Within r2SCAN + spin-orbit coupling, AgCd2GaS4 (I-42m, no. 121) is found to have a undoped Seebeck coefficient (900 K) of -663 μV/K.
1T-HfSe2 (P-3m1) was studied in HSE06 + spin-orbit coupling, where its undoped Seebeck coefficient (600 K) equals 13 μV/K and its undoped Seebeck coefficient (900 K) equals -26 μV/K.